First-principles data

## Co5Ga3 (Cmmm)
PBEsol+DMFT results
γ: 143.12 mJ/(mol K²)

## IrCuO4 (Cmmm)
PBEsol+DMFT results
γ: 4.650 mJ/(mol K²)